Calculated properties

At the DD-RSH-CAM level, Li on Sn's site in α-SnSe in Pnma shows an ε(0/-) − Ev of 0.00 eV and an Ec − ε(0/-) of 0.97 eV.
At the r2SCAN with HSE06 band edges level, a H interstitial (H_i) in Ga4SnO7 in Pmn21 shows an ε(+/-) − Ev of 3.05 eV and an Ec − ε(+/-) of 0.85 eV.
According to r2SCAN with HSE06 band edges, N-site O (O_N) in Mg3MoN4 in Pmn21 (Wyck. 4b, frac. coords. 0.23 0.68 0.6) (remark: further charges may be stable) has an ε(+/0) − Ev of 3.32 eV and an Ec − ε(+/0) of 0.94 eV.
At the r2SCAN+rVV10 with HSE06 band edges level, Rb-site Sr (Sr_Rb) in Na3As-type Rb3Sb (Wyck. 2b, frac. coords. 0 0 0.25) shows an ε(+/0) − Ev of 0.63 eV and an Ec − ε(+/0) of 0.02 eV.
At the r2SCAN with HSE06 band edges level, Sn on the Cu site (Sn_Cu) in stannite Cu2BeSnS4 (remark: further charges may be stable) shows an ε(3+/2+) − Ev of 0.11 eV, an Ec − ε(3+/2+) of 1.05 eV, an ε(2+/+) − Ev of 0.29 eV, an Ec − ε(2+/+) of 0.86 eV, an ε(+/0) − Ev of 1.13 eV and an Ec − ε(+/0) of 0.03 eV.
According to r2SCAN with HSE06 band edges, interstitial N in Mg2PN3 in Cmc21 has an ε(0/-) − Ev of 2.12 eV, an Ec − ε(0/-) of 2.94 eV, an ε(-/3-) − Ev of 4.42 eV and an Ec − ε(-/3-) of 0.64 eV.
According to r2SCAN+rVV10 with HSE06 band edges, a Ba vacancy (V_Ba) in BaZnSnS4 in Fdd2 (at (0, 0, 0.5), Wyckoff 8a) (remark: further charges may be stable) has an ε(0/2-) − Ev of 1.14 eV and an Ec − ε(0/2-) of 2.27 eV.
At the r2SCAN+rVV10 with HSE06 band edges level, Sb vacancy in BiSb3Te6 in R-3m shows an ε(0/-) − Ev of 0.00 eV, an Ec − ε(0/-) of 0.52 eV, an ε(-/2-) − Ev of 0.00 eV, an Ec − ε(-/2-) of 0.52 eV, an ε(2-/3-) − Ev of 0.01 eV and an Ec − ε(2-/3-) of 0.51 eV.
At the r2SCAN+rVV10 with HSE06 band edges level, interstitial F (F_i) in Te2O3F2 in P-1 shows an ε(+/-) − Ev of 2.02 eV and an Ec − ε(+/-) of 2.64 eV.
At the r2SCAN with HSE06 band edges level, interstitial Sr in BaSrO2 in R-3m (remark: further charges may be stable) shows an ε(2+/+) − Ev of 3.97 eV, an Ec − ε(2+/+) of 0.03 eV, an ε(+/0) − Ev of 3.99 eV and an Ec − ε(+/0) of 0.01 eV.
At the HSE06 level, Ho on W's site in WSeS in P-6m2 (site 1a at 0 0 0) (remark: further charges may be stable; 4f levels left out) shows an ε(0/-) − Ev of 0.09 eV and an Ec − ε(0/-) of 1.09 eV.
At the r2SCAN+rVV10 with HSE06 band edges level, O on the Cl site (O_Cl) in tetragonal BiOCl in P4/nmm shows an ε(0/-) − Ev of 1.06 eV and an Ec − ε(0/-) of 2.52 eV.
According to r2SCAN, Sn-site As (As_Sn) in non-crystalline SnO2 (arithmetic mean over sites) (remark: the same calculation in HSE06 failed its lab check; a learned potential made the glass) has an ε(+/0) − Ev of 2.23 eV, an ε(0/-) − Ev of 1.29 eV and an ε(+/-) − Ev of 1.78 eV.
At the HSE06 level, Te-site F (F_Te) in CaAl2Te4 in P4/nbm (remark: further charges may be stable) shows an ε(+/-) − Ev of 1.76 eV and an Ec − ε(+/-) of 0.22 eV.
According to r2SCAN+rVV10 with HSE06 band edges, Cl on the O site (Cl_O) in ScOCl in Pmmn (remark: further charges may be stable) has an ε(+/0) − Ev of 4.30 eV, an Ec − ε(+/0) of 1.70 eV, an ε(0/-) − Ev of 4.56 eV and an Ec − ε(0/-) of 1.44 eV.
According to HSE06, N-site C complexed with Ga-site Sn (C_N–Sn_Ga) in wurtzite GaN in P63mc has an ε(+/0) − Ev of 0.15 eV and an Ec − ε(+/0) of 3.04 eV.
According to r2SCAN+rVV10 with HSE06 band edges, Bi-site Sn (Sn_Bi) in LaBi3Te6 in P21/m (at (0.6, 0.25, 0.15) on a 2e lattice site) has an ε(0/-) − Ev of 0.01 eV and an Ec − ε(0/-) of 1.12 eV.
At the DD-RSH-CAM level, Ti on the Cu site (Ti_Cu) in Rb2Cu2TiS4 in P42/mcm shows an ε(2+/+) − Ev of 0.42 eV, an Ec − ε(2+/+) of 3.17 eV, an ε(+/0) − Ev of 1.75 eV, an Ec − ε(+/0) of 1.84 eV, an ε(0/-) − Ev of 3.58 eV and an Ec − ε(0/-) of 0.01 eV.
At the HSE06 level, Zr-site Al (Al_Zr) in ZrS2 in P63mc shows an ε(+/-) − Ev of 0.42 eV and an Ec − ε(+/-) of 1.37 eV.
According to r2SCAN+rVV10 with HSE06 band edges, Ni on Ge's site in GeSb2Te4 in R3m has an ε(0/-) − Ev of 0.10 eV, an Ec − ε(0/-) of 0.30 eV, an ε(-/2-) − Ev of 0.10 eV and an Ec − ε(-/2-) of 0.30 eV.
According to r2SCAN with HSE06 band edges, S-site N (N_S) in Cu2HgSiSe2S2 in Fmm2 has an ε(0/-) − Ev of 0.04 eV and an Ec − ε(0/-) of 1.28 eV.
At the PBE0 level, S on O's site next to Zr on Si's site in α-quartz SiO2 in P3221 (remark: the host may rearrange around S_O–Zr_Si(+2)) shows an ε(2+/+) − Ev of 1.84 eV.
At the r2SCAN+rVV10 with HSE06 band edges level, a Sb vacancy (V_Sb) in GaAl3Sb4 in P-43m shows an ε(+/-) − Ev of 0.48 eV and an Ec − ε(+/-) of 0.65 eV.
According to PBE0, Hf-site In complexed with Hf-site Nb (In_Hf–Nb_Hf) in monoclinic HfO2 has an ε(+/0) − Ev of 0.76 eV, an ε(0/-) − Ev of 4.38 eV and an ε(-/2-) − Ev of 5.20 eV.
At the r2SCAN with HSE06 band edges level, Sr-site La (La_Sr) in Sr2VN3 in C2/c (on the 8f position with (x, y, z) = (0.25, 0.11, 0.42)) (remark: further charges may be stable) shows an ε(+/0) − Ev of 2.50 eV and an Ec − ε(+/0) of 0.03 eV.
At the DD-RSH-CAM level, Sr-site vanadium in BaSr3F8 in Pm-3m shows an ε(3+/2+) − Ev of 1.84 eV, an Ec − ε(3+/2+) of 10.65 eV, an ε(2+/+) − Ev of 3.87 eV, an Ec − ε(2+/+) of 8.61 eV, an ε(+/0) − Ev of 7.87 eV and an Ec − ε(+/0) of 4.61 eV.
At the HSE06 level, O-site S (S_O) in non-crystalline Ta2O5 (arithmetic mean over sites) (remark: this method failed its lab check; a learned potential made the glass) shows an ε(2+/0) − Ev of 2.34 eV and an Ec − ε(2+/0) of 2.55 eV.
According to r2SCAN+rVV10 with HSE06 band edges, As-site Ge (Ge_As) in orpiment (As2S3) (at (0.38, 0.18, 0.01) on a 4e lattice site) has an ε(0/-) − Ev of 1.09 eV and an Ec − ε(0/-) of 1.63 eV.
According to HSE06, interstitial S (S_i) in SrMg2S3 in P-3m1 has an ε(2+/+) − Ev of 0.13 eV, an Ec − ε(2+/+) of 3.41 eV, an ε(+/0) − Ev of 0.35 eV and an Ec − ε(+/0) of 3.19 eV.
According to r2SCAN+rVV10 with HSE06 band edges, In-site Sn (Sn_In) in Li2In2SiSe6 in Cc (at (0.02, 0.4, 0.31), Wyckoff 4a) has an ε(+/0) − Ev of 1.57 eV, an Ec − ε(+/0) of 0.89 eV, an ε(0/-) − Ev of 1.82 eV and an Ec − ε(0/-) of 0.63 eV.
According to r2SCAN with HSE06 band edges, interstitial Ga (Ga_i) in Ga7AlO12 in P-1 (remark: further charges may be stable) has an ε(3+/+) − Ev of 3.63 eV and an Ec − ε(3+/+) of 0.75 eV.
At the HSE06 level, a Te vacancy (V_Te) in Hg2CdTe3 in Cc (at (0.37, 0.42, 0.12), Wyckoff 4a) (remark: further charges may be stable) shows an ε(2+/+) − Ev of 0.48 eV, an Ec − ε(2+/+) of 0.00 eV, an ε(+/0) − Ev of 0.48 eV and an Ec − ε(+/0) of 0.00 eV.